Simulation summary

crystal; space group; system; method; remark; result
Ti₂NiSi₂; C2/m, monoclinic; -; r2SCAN; -; "unscreened Drude plasma energy 2.43 eV; minimum principal-axis bare plasma energy ħω_p,min 2.21 eV; energy of the lowest-lying plasmon 19.08 eV; solar absorptance of an opaque sample 46 %; daylight transmittance of a 10 nm film 26 %; width of the hyperbolic frequency range 0.00 eV"
Sr₂Pt₄GaGe₃; P4̄m2, tetragonal; -; r2SCAN; -; "real part of the dielectric constant at a wavelength of 633 nm -8.8; imaginary permittivity ε″ at 633 nm 16"
olivine-type Mg₂SiS₄; -; native sulfur interstitial; r2SCAN with HSE06 band edges; -; "zero-phonon line for hole capture in charge state -2 2.76 eV; lattice reorganization energy λ (h⁺ capture, initial q = -2) 0.88 eV; photoluminescence peak energy for radiative recombination of a valence-band hole with the defect in charge state -2 1.88 eV; luminescence band width at room temperature for capture of a hole by the defect with charge -2 0.53 eV"
monoclinic ZrO2; P21/c; Al on Zr's site next to Sr on Zr's site; HSE06; "the host may rearrange around Al_Zr–Sr_Zr(0); the host may rearrange around Sr_Zr(0)"; E_bind for neutral pair from neutral constituents (energy cost of separating the pair) 1.35 eV
AuZr₆N₄; Cmcm, orthorhombic; -; r2SCAN; -; "gold 5d density of states at the Fermi energy per eV per gold atom 0.13; zirconium 4d density of states at the Fermi energy per eV per zirconium atom 0.53; nitrogen 2p density of states at the Fermi energy per eV per nitrogen atom 0.10"
YMn2GeSi; I4mm; -; PBEsol; -; "volumetric mass density 6.382 g/cc; mean nearest-neighbor separation 2.475 angstrom; unit-cell parameter a 3.864 angstrom; cell length c 10.44 angstrom; mean distance between the yttrium site and the 16 closest atoms 3.127 angstrom"
TaV2 on GaN(0001); -; -; r2SCAN with HSE06 band edges; this method failed its lab check; "ΦBn 0.05 eV; ΦBp 3.10 eV"
La6PtO12; R-3; -; r2SCAN; -; "bulk modulus divided by modulus of rigidity 2.44; speed of sound (longitudinal) 5.39 km s⁻¹; S-wave velocity VS 2.78 km s⁻¹; average sound velocity 3.11 km s⁻¹; Debye temperature 367 K; theoretical minimum κL 0.96 W/m-K"
Li₄RaSb₂; R3̄m, rhombohedral; biaxially strained by -0.5% in the (0001) plane; PET-MAD-S 1.6 (machine-learned potential); -; mean atomic volume 25.7 Å³/atom
In₃P₂As; P4̄m2, tetragonal; P4̄m2 ordered phase, 22% dissimilar pairs; SCAN+rVV10; -; theoretical Eg 0.52 eV
Ta₂Ti₂WRu₃; P4/mmm, tetragonal; 4/4 superlattice; PBEsol; -; theoretical Eg 0.00 eV
NiSn(SO₄)₂; C2/m, monoclinic; -; r2SCAN+U; -; "sulfur 3p occupation number per atom 1.2; centre of gravity of the occupied S 3p states with respect to the top of the valence band -6.81 eV; oxygen 2p occupation number per atom 4.9; centre of gravity of the occupied O 2p states with respect to the top of the valence band -3.62 eV"
ZrTiCu₂; Fm3̄m, cubic; -; r2SCAN; -; "real part of the dielectric constant at a wavelength of 633 nm -2.2; imaginary permittivity ε″ at 633 nm 9.7"
TbRh₂Si₂; I4/mmm, tetragonal; -; r2SCAN; metallic, and in good metals electrons carry most of the heat; "bulk modulus divided by modulus of rigidity 1.71; speed of sound (longitudinal) 5.87 km s⁻¹; S-wave velocity VS 3.36 km s⁻¹; average sound velocity 3.74 km s⁻¹; Debye temperature 439 K; theoretical minimum κL 1.1 W/m-K"
α-Al₂O₃; -; oxygen-site fluorine; HSE06; shallow levels aren't counted; "maximum stable defect charge q 1 e; minimum stable charge -1 e"
Ca₃CoC₄; C2/m, monoclinic; -; r2SCAN; -; "G-modulus 35.2 GPa; Young modulus 90.9 GPa; Poisson ratio (ν) 0.29; volumetric mass density 3.08 g/cc; bulk modulus of elasticity 70.6 GPa; universal anisotropic index 2.7"